Computed values

* orthorhombic CrV5 in Cmmm, No. 65: DFT-r2SCAN unit-cell volume (12 atoms) 154.7 Å³, volume per atom 12.89 Å³